DFT results

| formula | theory | conventional cell volume (5 atoms) [Å³] |
|---|---|---|
| antiperovskite InLa3O | sX-LDA | 127.3 |